Computed values

| Formula | Space group | Functional | Remark | Result |
|---|---|---|---|---|
| BiO4Ru | Pc | r²SCAN and PBEsol+U | signs depend on the cell's orientation | piezoelectric charge constant (d31) 19.3 pC/N; piezoelectric charge constant (d32) -11.1 pC/N; piezoelectric charge constant (d33) 2.2 pC/N; piezoelectric charge constant (d35) -31.2 pC/N |
| BO3Sb | Cc | r²SCAN+rVV10 and r²SCAN | signs depend on the cell's orientation | piezoelectric charge constant (d31) 7.0 pC/N; piezoelectric charge constant (d32) 6.3 pC/N; piezoelectric charge constant (d33) -49.3 pC/N; piezoelectric charge constant (d35) 11.2 pC/N |
| As2CO5 | P1 | r²SCAN+rVV10 and r²SCAN | signs depend on the cell's orientation | piezoelectric charge constant (d31) -0.1 pC/N; piezoelectric charge constant (d32) 4.5 pC/N; piezoelectric charge constant (d33) -4.4 pC/N; piezoelectric charge constant (d34) 26.5 pC/N; piezoelectric charge constant (d35) -25.4 pC/N; piezoelectric charge constant (d36) -9.6 pC/N |
| F11Fe6O | Cm | r²SCAN+U and HSE06 | signs depend on the cell's orientation | piezoelectric charge constant (d31) -0.6 pC/N; piezoelectric charge constant (d32) -0.7 pC/N; piezoelectric charge constant (d33) 1.2 pC/N; piezoelectric charge constant (d35) 2.0 pC/N |
| monoclinic Cu2S3Si | - | DFT-r2SCAN | signs depend on the cell's orientation | piezoelectric charge constant (d11) 1.2 pC/N; piezoelectric charge constant (d12) -0.6 pC/N; piezoelectric charge constant (d13) -0.4 pC/N; piezoelectric charge constant (d15) -0.8 pC/N; piezoelectric charge constant (d24) -1.1 pC/N; piezoelectric charge constant (d26) -1.6 pC/N |
| Nb2FeNiSn2 | I-42d | DFT-r2SCAN | signs depend on the cell's orientation | piezoelectric charge constant (d14) 21.9 pC/N; piezoelectric charge constant (d36) 26.5 pC/N |
| TiRhSn | Cm | DFT-r2SCAN | signs depend on the cell's orientation | piezoelectric charge constant (d11) -6.6 pC/N; piezoelectric charge constant (d12) 7.5 pC/N; piezoelectric charge constant (d13) 1.9 pC/N; piezoelectric charge constant (d15) 9.6 pC/N; piezoelectric charge constant (d24) 9.8 pC/N; piezoelectric charge constant (d26) 19.8 pC/N |
| As2Ba4O | I4mm | r²SCAN+rVV10 and r²SCAN | signs depend on the cell's orientation | piezoelectric charge constant (d15) 32.1 pC/N; piezoelectric charge constant (d31) -7.7 pC/N; piezoelectric charge constant (d33) 17.9 pC/N |
| defect chalcopyrite zinc gallium telluride | - | r²SCAN+rVV10 and r²SCAN | signs depend on the cell's orientation | piezoelectric charge constant (d14) 1.4 pC/N; piezoelectric charge constant (d15) 1.2 pC/N; piezoelectric charge constant (d31) 0.8 pC/N; piezoelectric charge constant (d36) 2.0 pC/N |
| SrLaMgTaO6 | Pc | DFT-r2SCAN | signs depend on the cell's orientation | piezoelectric charge constant (d31) 0.7 pC/N; piezoelectric charge constant (d32) -0.5 pC/N; piezoelectric charge constant (d33) -0.9 pC/N; piezoelectric charge constant (d35) -0.5 pC/N |
| O24P6SnTa3 | R3 | PBEsol+U | signs depend on the cell's orientation | piezoelectric charge constant (d11) 0.8 pC/N; piezoelectric charge constant (d14) 1.8 pC/N; piezoelectric charge constant (d15) -14.4 pC/N; piezoelectric charge constant (d22) 0.5 pC/N; piezoelectric charge constant (d31) 0.7 pC/N; piezoelectric charge constant (d33) -0.6 pC/N |
| GaMoO4 | I41md | r²SCAN+U and HSE06 | signs depend on the cell's orientation | piezoelectric charge constant (d15) 0.6 pC/N; piezoelectric charge constant (d31) 1.3 pC/N; piezoelectric charge constant (d33) -7.4 pC/N |